First-principles data

(100)-oriented Cs$_2$IrClBr$_5$ surface (I4mm), 14.7 Å thick
functional: BEEF-vdW
net spin moment: 0.1 μ_B/atom